Co3RuIr4 (P4/mmm) by r2SCAN meta-GGA → states at the Fermi level 1.00 per eV per atom
Ta3Nb4W2 (C2/m) by r2SCAN meta-GGA → states at the Fermi level 1.04 per eV per atom
LaMg4Ir (Pmma) by r2SCAN meta-GGA → states at the Fermi level 0.50 per eV per atom
CaBi2O5 (Cmcm) by r2SCAN meta-GGA → states at the Fermi level 0.26 per eV per atom
Ni3GaAl2 (P4/mmm) by r2SCAN meta-GGA → states at the Fermi level 0.41 per eV per atom
CrAlSi (Fdd2) by r2SCAN meta-GGA → states at the Fermi level 0.21 per eV per atom
Ti2InS (R3m) by r2SCAN meta-GGA → states at the Fermi level 0.81 per eV per atom
LiPuZrSe4 (Imma) by r²SCAN+rVV10 → states at the Fermi level 0.031 per eV per atom